{"formula": "Cs3RbLi3Te3", "sg": "P4/nmm", "xc": "r2SCAN+rVV10", "cell volume V [Å³]": 797.8, "number of formula units Z": 2, "volume per atom [Å³]": 39.89}
{"formula": "L12 HfPt3", "sg": "Pm-3m", "xc": "PET-OMat-S (machine-learned potential)", "cell volume V (Z = 1) [Å³]": 65.42}
{"formula": "SiGe", "sg": "R-3m", "xc": "DFT-r2SCAN", "cell volume V (hexagonal axes) [Å³]": 257.0, "number of formula units Z": 6, "volume per atom [Å³]": 21.42}
{"formula": "BiSbTe3", "sg": "R3m", "xc": "PBE+D3(BJ)", "cell volume V (hexagonal axes, Z = 3) [Å³]": 485.1}
{"formula": "manganese(III) phosphate", "sg": "C2/c", "xc": "r2SCAN+U", "cell volume V (24 atoms) [Å³]": 264.7}
{"formula": "Mg3P2", "sg": "P-3m1", "xc": "r2SCAN+D3(BJ)", "cell volume V (5 atoms) [Å³]": 94.70, "volume per atom [Å³]": 18.94}
{"formula": "Fe3Ta2Se8", "sg": "Pbam", "xc": "DFT-r2SCAN", "cell volume V [Å³]": 573.3, "number of atoms in the cell": 26}
{"formula": "FeZn2SbO6", "sg": "R3", "xc": "r2SCAN+U", "cell volume V (hexagonal axes, Z = 3) [Å³]": 319.5}
{"formula": "LiMnF4·H2O", "sg": "Pnma", "xc": "r2SCAN+U", "cell volume V [Å³]": 353.5, "number of formula units Z": 4}
{"formula": "PtK2H4", "sg": "I4/mmm", "xc": "MACE-MPA-0 (machine-learned potential)", "cell volume V [Å³]": 262.0, "number of formula units Z": 2}
{"formula": "WMoS4", "sg": "P-6m2", "xc": "GFN1-xTB (tight binding)", "remark": "doubtful: it relaxed to a cell whose proportions differ from the given one's by over 8%", "cell volume V [Å³]": 103.8, "number of formula units Z": 1}
{"formula": "TiPbSr2O6", "sg": "P4mm", "xc": "PBE+rVV10L", "cell volume V (Z = 1) [Å³]": 147.0}
{"formula": "AlTa3Nb2", "sg": "R-3m", "xc": "DFT-PBEsol", "cell volume V (hexagonal axes) [Å³]": 320.1, "number of atoms in the cell": 18}
{"formula": "VZrHfN3", "sg": "P3m1", "xc": "PBE+D3(BJ)-ATM+SOC", "remark": "doubtful", "cell volume V (Z = 2) [Å³]": 128.4}
{"formula": "Ti2Fe4GaAl", "sg": "P4/mmm", "xc": "DFT-r2SCAN", "cell volume V [Å³]": 98.88, "number of formula units Z": 1}
{"formula": "Co3Mn4", "sg": "I4/mmm", "xc": "DFT-r2SCAN", "cell volume V [Å³]": 166.6, "number of atoms in the cell": 14}
{"formula": "BaSr2Ti3O9", "sg": "Cmmm", "xc": "rigid-ion Morse (force field)", "cell volume V (Z = 2) [Å³]": 369.7}
{"formula": "Pd2AuBi", "sg": "Fm-3m", "xc": "r2SCAN+rVV10", "cell volume V (Z = 4) [Å³]": 287.7}
{"formula": "alpha-quartz germanium dioxide", "sg": "P3_221", "xc": "MACE-MPA-0 (machine-learned potential)", "cell volume V (9 atoms) [Å³]": 129.3}
{"formula": "Rh2SrP2", "sg": "P3_221", "xc": "DFT-r2SCAN", "cell volume V [Å³]": 277.0, "number of atoms in the cell": 15}
{"formula": "SiC7", "sg": "P-43m", "xc": "LAK", "cell volume V [Å³]": 55.51, "number of formula units Z": 1, "volume per atom [Å³]": 6.939}
{"formula": "ReNa2RbO4", "sg": "I-4", "xc": "DFT-r2SCAN", "cell volume V [Å³]": 266.5, "number of atoms in the cell": 16, "volume per atom [Å³]": 16.66}
{"formula": "rhodium germanide", "sg": "Pnma", "xc": "PET-OMat-S (machine-learned potential)", "cell volume V (8 atoms) [Å³]": 124.2}
{"formula": "K6Cu2IBr3", "sg": "C2", "xc": "DFT-PBEsol", "cell volume V [Å³]": 889.4, "number of formula units Z": 2}